DFT results

compound; space group; theory; result
NiGaF5 (nickel gallium fluoride); #71; DFT (r2SCAN); cell volume (Z = 2) 171.9 Å³
Zr5MnSb2 (zirconium manganese antimonide); #140; DFT (r2SCAN); cell volume (Z = 4) 689.3 Å³
LaYLu2O6 (lanthanum yttrium lutetium oxide); #6; CHGNet 0.3.0 (machine-learned potential); cell volume (Z = 1) 140.5 Å³
BiAlO3 (bismuth aluminum oxide); #194; SevenNet-l3i5 (machine-learned potential); "cell volume (Z = 2) 131.3 Å³; volume per atom 13.13 Å³"
Ca2SnGeTe4; P2/m; r²SCAN+rVV10; "cell volume 247.6 Å³; number of atoms in the cell 8"
Rb3CmV2O8; #164; DFT (r2SCAN); cell volume (14 atoms) 252.3 Å³
ScAlN2 (scandium aluminum nitride); #123; DFT (PBE); cell volume (4 atoms) 40.82 Å³
C2H6Hg; P21/c; HSE06+D3; "cell volume 404.6 Å³; number of atoms in the cell 36"
TeBr; #12; rev-vdW-DF2; "cell volume (Z = 8) 526.2 Å³; volume per atom 32.89 Å³"
Zn2SSe; #186; Stillinger-Weber (force field); "cell volume 171.4 Å³; number of formula units Z 2"
K2La2Se3 (potassium lanthanum selenide); #166; vdW-DF-cx; cell volume (hexagonal axes, 21 atoms) 740.0 Å³
ZrNb5 intermetallic; #65; SevenNet-0 (machine-learned potential); cell volume (12 atoms) 227.8 Å³
Zn3Cd2SeTe4; #160; DFT (r2SCAN); "cell volume (hexagonal axes) 897.4 Å³; number of formula units Z 3"
MnFeF4 (manganese iron fluoride); #12; r²SCAN+U; cell volume (Z = 4) 300.5 Å³
Mg2GeZnO4; R3m; DFT (PBE); "cell volume (hexagonal axes) 257.3 Å³; number of atoms in the cell 24"
MgAs2O6; #136; DFT (r2SCAN); cell volume (Z = 2) 168.8 Å³
Nb3Ir intermetallic; #223; r²SCAN+rVV10; cell volume (Z = 2) 135.4 Å³
Pa4N5Te3; #129; DFT (r2SCAN); "cell volume 500.2 Å³; number of atoms in the cell 24"
IrCo3 intermetallic; #166; DFT (PBEsol); "cell volume (hexagonal axes) 139.6 Å³; number of formula units Z 3; volume per atom 11.64 Å³"
NHCl4; #12; r²SCAN+D3; "cell volume 545.0 Å³; number of atoms in the cell 24"
W5Be2Si (tungsten beryllium silicide); #140; DFT (r2SCAN); cell volume (32 atoms) 421.1 Å³
Ta2Pd intermetallic; #69; DFT (r2SCAN); cell volume (12 atoms) 200.9 Å³
NiSc2SbO6; R-3; r²SCAN+U+rVV10; "cell volume (hexagonal axes) 1489 Å³; number of atoms in the cell 120; volume per atom 12.41 Å³"
Cs2SnPbCl3Br3; Pm; PET-MAD-S 1.6 (machine-learned potential); "cell volume 371.3 Å³; number of atoms in the cell 10"